Compound; Space group; Case; Theory; Remark; Result
LaPS; Pnma; -; HSE06; -; "computed minimum direct energy gap 1.29 eV; volumetric mass density 4.86 g/cm³; formation energy with respect to competing phases -66 meV per atom"
amorphous Si57Al38B5 oxide; -; -; r2SCAN+rVV10; a learned potential made the glass; "mean Born charge of Al 2.66 e; mean Born charge of B 2.18 e; mean Born charge of O -1.64 e; mean Born charge of Si 3.17 e"
LaY15O24; C2; -; r²SCAN; -; "upper bound on the polarization switching barrier 161 meV per atom; polar well depth ΔE per atom (upper bound) 161 meV per atom; upper bound on the ideal switching field 63.3 MV/cm; nonpolar reference energy per atom above the polar state 161 meV per atom"
BaAlTaO5; C2/c; -; r²SCAN; -; "computed rate of change of the minimum vertical gap with the natural logarithm of volume -3.47 eV; bulk modulus 131 GPa"
Mn3Co4Ga; I4/mmm; (001) surface plane, terminated by 2 Co, with 2 Mn beneath and, on the other side, MnGa-terminated, with 2 Co beneath; r²SCAN; -; "mean specific surface energy 1.98 J m-2; average isotropic surface stress (positive = tensile) 2.1 N/m"
NaScRh2; Fm-3m; spin-orbit: if heavy; r2SCAN with the coupling to phonons; -; linear specific heat coefficient γel (r2SCAN, incl. any SOC correction) 5.34 mJ/(mol K²)
NiH2P2O6·6H2O; P2_1/c; -; r2SCAN+U+rVV10; -; "number of electrons in occupied 3d states per Ni atom 8.2; occupied Ni 3d band center relative to the valence band maximum -1.67 eV; number of electrons in occupied 1s states per H atom 0.4; occupied H 1s band center relative to the valence band maximum -7.07 eV; number of electrons in occupied 3p states per P atom 1.5; occupied P 3p band center relative to the valence band maximum -5.47 eV"
Ag4B4TeSSe6; P1; -; HSEsol; -; computed direct gap Eg,dir 2.251 eV